DFT results

We ran revPBE on Co₂AgCu₃ [Pm] (remark: another spin order may be lower) and found that its magnetic moment per formula unit is 3.07 μB.

We ran PBE on KFeCr₂O₈ [C2/m] (remark: other calculations of this phase find no net moment) and found that its total spin moment is 5.00 μB/formula unit.

When AgICl2 [C2/m] is calculated with r2SCAN+D4, the net moment is 0.00 μB/formula unit.

When Heusler HoCu₂In is calculated with PBEsol+SOC (remark: other calculations of this phase find no net moment), the total magnetic moment is 3.63 μB per formula unit.

We ran r2SCAN on Mn2FeNi2 [I4/mmm] and found that its total spin moment is 0.00 μB per formula unit.

We ran HSE06 on cubic spinel CdCr₂O₄ (remark: in its own antiferromagnetic order) and found that its magnetic moment is 0.00 μB/formula unit.

When Fe₂V₂O₇ [C2/c] is calculated with HSE12s (remark: other calculations of this phase find no net moment), the magnetic moment is 8.00 μB per formula unit.

We ran r2SCAN on BaSrCe2O6 [Pmc21] and found that its magnetic moment is 0.00 μB/formula unit.

We ran r2SCAN on Li₂BaP₂O₇ [Cmm2] and found that its total spin moment is 0.00 μB per formula unit.

When CaEuPBr [P2/m] is calculated with r2SCAN (remark: another spin order may be lower), the magnetic moment per formula unit is 7.00 μB.

When TaNbO₅ [Cc] is calculated with r2SCAN+rVV10, the net moment is 0.00 μB/formula unit.

We ran r2SCAN+rVV10 on Mn₃SiSe₅ [C222] and found that its total magnetic moment is 0.00 μB per formula unit.

When perovskite CaTcO₃ is calculated with SCAN, the magnetic moment is 0.00 μB per formula unit.

We ran r2SCAN+rVV10 on MnPb3O8 [R-3m] (remark: another spin order may be lower) and found that its magnetic moment is 3.0 μB per formula unit.

When NbCo₄Pt [F4̄3m] is calculated with GAM, the total magnetic moment is 6.29 μB per formula unit.

We ran r2SCAN+U on Cu₃Ru₄O₁₂ [Im3̄] and found that its total magnetic moment is 7.00 μB per formula unit.

When SnI₂Cl₂ [C2/c] is calculated with r2SCAN+rVV10, the net moment is 0.00 μB/formula unit.

When WMoBi₂Br₂ [P6̄m2] is calculated with rev-vdW-DF2 (remark: another spin order may be lower), the magnetic moment is 0.55 μB/formula unit.

When MgAl₂Ge₃ [I4₁/amd] is calculated with r2SCAN, the total spin moment per formula unit is 0.00 μB.

We ran r2SCAN on La₂MgMnO₆ [P2₁/c] and found that its magnetic moment is 0.00 μB/formula unit.

We ran r2SCAN on RePd [P4/mmm] and found that its net magnetic moment per f.u. is 0.00 μ_B.

When Pb9C36ClF17 [P1] is calculated with r2SCAN+rVV10, the total magnetic moment is 0.00 μB per formula unit.

We ran r2SCAN+rVV10 on Tl₂Cd₃Te₄ [C2/c] and found that its total magnetic moment is 0.00 μB per formula unit.

When TaNbWVS₈ [Pmm2] is calculated with HSE06+D3(BJ) (remark: doubtful; another spin order may be lower), the magnetic moment is 2.55 μB per formula unit.